First-principles data

crystal	symmetry	method	remark	net moment per formula unit [μB]
YBiO4	P4/nbm	HSE06	-	0.00
NiAs2	C2/c	HSE06	-	0.00
Li5Ni4N4	P-6m2, no. 187	r2SCAN	-	0.00
Y4TaN5	I4	r2SCAN	-	0.00
Y2NiB4O10	P21/c, no. 14	r²SCAN+U	-	2.00
Pt2Ag	Pnma, no. 62	r2SCAN	-	0.00
Heusler Co2MnSb	-	PBEsol	-	6.00
Bi2O3	P42/mnm	r²SCAN+rVV10	-	0.00
MnRhNi6	Fmmm, no. 69	PBEsol	another spin order may be lower	7.41
NbMoSn2	P2/c, no. 13	r2SCAN	-	0.00
CsBrF4 (cesium tetrafluorobromate)	Immm, no. 71	r²SCAN+rVV10	-	0.00
Mn2VWO6	P1	r²SCAN+U	-	7.0
CaFe2HfO6	R3	PBEsol	not the ground state	6.0
La5Y5Th5H4O20F6	Cm, no. 8	HSE06	-	0.00
MnSO3F2	Cc, no. 9	r²SCAN+U	-	0.00
Ba7Ga(BO3)6	R-3, no. 148	r2SCAN	-	1.00
Sc4ON3	P4/mmm	r2SCAN	-	0.00
rock-salt indium monoselenide	Fm-3m, no. 225	r²SCAN+rVV10	-	0.00
Ag3AsS4 (silver thioarsenate)	I-42m, no. 121	HSE06	-	0.00
Mg8Cd16Zn7PdO32	C2/m, no. 12	r²SCANh	-	0.00
K5SiN3	P-4m2, no. 115	r2SCAN	the magnetic order is undecided	0.35
In2Nb6P3S6	P-62m, no. 189	r2SCAN	-	0.00
LiCu3AlSbO6	C2/c, no. 15	r2SCAN	-	0.00
Y2Mg3ONSe3Br	P21/m, no. 11	r²SCAN+rVV10	-	0.00